| compound | symmetry | method | remark | result |
|---|---|---|---|---|
| tetragonal CuO2Sr | - | PET-OMAD-S (machine-learned potential) | - | unit cell volume (Z = 1) 51.72 Å³ |
| TiAg2 intermetallic | P6/mmm | PET-OMAD-S (machine-learned potential) | - | unit cell volume 49.50 Å³; number of atoms in the cell 3 |
| gold monoiodide | P4_2/ncm | PBEsol | - | unit cell volume (Z = 4) 251.4 Å³; volume per atom 31.42 Å³ |
| tantalum tungsten oxide TaWO4 | I4_1md | PBEsol | - | unit cell volume 273.7 Å³; number of formula units Z 4; volume per atom 11.40 Å³ |
| Ag4CuAl3 intermetallic | P2/m | optB86b-vdW | - | unit cell volume 126.7 Å³; number of atoms in the cell 8; volume per atom 15.84 Å³ |
| wurtzite aluminium phosphide | P6_3mc | PBE | - | unit cell volume (4 atoms) 83.45 Å³; volume per atom 20.86 Å³ |
| Ca2Au4Zn3Sn | P-4m2 | r2SCAN | - | unit cell volume (Z = 1) 209.2 Å³; volume per atom 20.92 Å³ |
| Ge2MgO8Zn3 | R-3m | HSE06 | - | unit cell volume (hexagonal axes) 432.8 Å³; number of formula units Z 3 |
| Cd2Zn4SeS5 | P1 | PBEsol+D3 | - | unit cell volume 249.1 Å³; number of atoms in the cell 12 |
| AsAu2ScSe4 | I-4 | HSE06 | - | unit cell volume (16 atoms) 434.1 Å³ |
| calcium copper phosphide CaCuP | P6_3/mmc | r2SCAN | - | unit cell volume 109.9 Å³; number of atoms in the cell 6 |
| cesium silver telluride Cs5AgTe3 | P-62m | r2SCAN | - | unit cell volume 495.8 Å³; number of formula units Z 1 |
| Mg3ZnSn2O8 | R-3m | MACE-MPA-0 (machine-learned potential) | - | unit cell volume (hexagonal axes) 491.5 Å³; number of formula units Z 3 |
| Ta3Mo2Rh intermetallic | P4/mmm | r2SCAN | - | unit cell volume 98.56 Å³; number of atoms in the cell 6; volume per atom 16.43 Å³ |
| titania-II | Pbcn | r2SCAN | - | unit cell volume 123.2 Å³; number of formula units Z 4 |
| Sn2Mo2CGe3 | Pmm2 | HSE06 | doubtful: it relaxed to a cell whose proportions differ from the given one's by over 8% | unit cell volume (8 atoms) 163.8 Å³ |